Pnma Sr2Si(001) on C2/m As2Te3(100) by r2SCAN+rVV10 -> work of separation W_sep 1.27 J/m2, shortest nearest-neighbour distance across the interface 2.41 angstrom, dipole-induced potential shift at the interface -1.81 eV
Pd(100) [Fm-3m]/TiPtGe(100) [F-43m] interface by r2SCAN+rVV10 (remark: this method failed a lab check: work of separation) -> work of separation W_sep 3.89 J/m2
P4/nmm LaCuOS(101) on P4/nmm LaCuOSe(101), fit 3 by r2SCAN+rVV10 -> work of separation W_sep 2.02 J/m2, shortest nearest-neighbour distance across the interface 2.34 angstrom, dipole-induced potential shift at the interface -0.236 eV
Nb3Au(100) [Pm-3n]/HfZrO4(001) [P-1] [baddeleyite (001)] interface by r2SCAN+rVV10 (remark: this method failed a lab check: work of separation) -> work of separation W_sep 2.72 J/m2
RbF(100) [Fm-3m]/Sc2Se3(001) [Fddd] interface by r2SCAN+rVV10 -> work of separation W_sep 0.653 J/m2, shortest nearest-neighbour distance across the interface 1.93 angstrom, dipole-induced potential shift at the interface -2.72 eV
Pm-3m SrTiO3(110) on F-43m ZnSe(110) by r2SCAN+rVV10 -> work of separation W_sep 1.07 J/m2, shortest nearest-neighbour distance across the interface 2.00 angstrom, dipole-induced potential shift at the interface -1.70 eV
PdCoO2(0001) [R-3m]/TiSi2(010) [Cmcm] interface, fit 3 by r2SCAN+rVV10 -> work of separation W_sep 5.45 J/m2, shortest nearest-neighbour distance across the interface 2.33 angstrom, CPD -0.820 eV
PdTe(0001) [P6_3/mmc]/CaAgAs(10-10) [P-62m] interface by r2SCAN+rVV10 (remark: this method failed a lab check: work of separation) -> work of separation W_sep 1.94 J/m2